* Bi2MoO6 (space group Aea2): r²SCAN ρ 8.001 g/cm3, mean NN distance 1.974 Å, a 5.565 Å, b 16.32 Å, c-axis lattice parameter 5.574 Å, average Mo-site bond length (6 nearest neighbors) 1.964 Å [experiment: Bi2MoO6 (γ, Pca21): density 8.26 g/cm³ (observed density)]